According to r2SCAN+rVV10, SrAlSiN3 [P21] has a volume of the conventional unit cell (Z = 2) of 145.8 Å³.

At the r2SCAN meta-GGA level, SnS$_2$ [#137] shows a volume of the conventional unit cell (Z = 2) of 162.7 Å³.

At the PET-OMat-S (machine-learned potential) level, Pd3HgO6 [Cmmm] shows a volume of the conventional unit cell (20 atoms) of 242.0 Å³ and a volume per atom of 12.10 Å³.

According to DFT-LDA, AgAl2Au [Cmmm] has a volume of the conventional unit cell (8 atoms) of 131.3 Å³ and a volume per atom of 16.41 Å³.

At the DFT (PBEsol) level, Au3Hg2 [I4/mmm] shows a volume of the conventional unit cell (Z = 2) of 184.2 Å³.

According to r2SCAN meta-GGA, Rb$_3$AuBr$_2$ [#139] has a volume of the conventional unit cell (12 atoms) of 501.3 Å³.

At the vdW-DF-cx level, triclinic Tl₂Sb₂TeSeS₂ [P1̄, triclinic] shows a volume of the conventional unit cell (16 atoms) of 462.2 Å³ and a volume per atom of 28.89 Å³.

At the r2SCAN meta-GGA level, Sc$_{15}$Pd$_4$Al$_5$ [#160] shows a volume of the conventional unit cell (hexagonal axes) of 1489 Å³, a number of formula units Z of 3 and a volume per atom of 20.68 Å³.